{"compound": "A-type lanthanum(III) oxide", "system": "defect pair of a Zr atom occupying a La lattice site and a missing La atom", "method": "HSE06", "transition level above valence band (-2/-3) [eV]": 5.06, "transition level below conduction band (-2/-3) [eV]": 0.25}
{"compound": "tellurite (tellurium(IV) oxide)", "system": "Sn atom occupying a Te lattice site", "method": "HSE06", "remark": "further charges may be stable", "transition level above valence band (0/-2) [eV]": 2.45, "transition level below conduction band (0/-2) [eV]": 0.84}
{"compound": "m-hafnium dioxide", "system": "defect pair of a Ca atom occupying a Hf lattice site and a Sn atom occupying a Hf lattice site", "method": "HSE06", "remark": "the host may rearrange around Ca_Hf–Sn_Hf(0)", "transition level above valence band (0/-2) [eV]": 1.32, "transition level below conduction band (0/-2) [eV]": 4.36}
{"compound": "theta-aluminium oxide", "system": "defect pair of a Hf atom occupying an Al lattice site and a N atom occupying an O lattice site", "method": "r²SCAN", "remark": "the host may rearrange around Hf_Al–N_O(+3)", "transition level above valence band (+3/+2) [eV]": -0.86}